First-principles data

Y5PtAu4 (P4/mmm) / r²SCAN / real part of the dielectric constant at a wavelength of 633 nm: -3.8 / imaginary part of the dielectric function at 633 nm: 5.3
LiY2TaO6 (R3) / r²SCAN / hole effective mass in the ab plane: 6.5 m₀ / m*_h,∥c: 13 m₀
La2ZnTiO6 (P21/c), Mg substituting for La / HSE06 / trap level E_t − E_v (+/-): 0.66 eV / trap depth E_c − E_t (+/-): 4.03 eV
ZnVO3 (P-1) / r2SCAN+U / shear elastic modulus: 45.9 GPa / tensile modulus: 119 GPa / Poisson's ratio ν: 0.30 / volumetric mass density: 5.26 g cm⁻³ / inverse volume compressibility: 40.7 GPa / universal anisotropy: 12